* Lu2S5Sc4Si (space group Cmcm, No. 63): r2SCAN width of the hyperbolic range of photon energy 0.00 eV, chroma C* 8, lightness L* 64, redness a* -3, yellowness b* 7, least plasma energy over polarisations 2.28 eV
* La2OY2 (space group P4/mmm, No. 123): r2SCAN width of the hyperbolic range of photon energy 0.00 eV, chroma C* 4, lightness L* 82.7, redness a* -1, yellowness b* 4, least plasma energy over polarisations 3.73 eV
* GeNi2Zn2 (space group P-3m1, No. 164): r2SCAN width of the hyperbolic range of photon energy 0.00 eV, chroma C* 10, lightness L* 75.9, redness a* 2, yellowness b* 9, least plasma energy over polarisations 5.01 eV
* Al12Ca4Mg13 (space group I-43m, No. 217): r2SCAN width of the hyperbolic range of photon energy 0.00 eV, chroma C* 2, lightness L* 90, redness a* -1, yellowness b* -2, least plasma energy over polarisations 3.48 eV
* Nb2Se (space group P4/nmm, No. 129): r2SCAN width of the hyperbolic range of photon energy 0.00 eV, chroma C* 6, lightness L* 75, redness a* 2, yellowness b* 5, least plasma energy over polarisations 1.60 eV
* TbSb (terbium monoantimonide) (space group Fm-3m, No. 225): r2SCAN+rVV10 width of the hyperbolic range of photon energy 0.00 eV, chroma C* 1, lightness L* 68, redness a* 0.00, yellowness b* 0.0, least plasma energy over polarisations 2.44 eV
* OSc2 (space group I4_1/amd, No. 141): r2SCAN+rVV10 width of the hyperbolic range of photon energy 0.00 eV, chroma C* 3, lightness L* 73, redness a* -2, yellowness b* 2, least plasma energy over polarisations 2.35 eV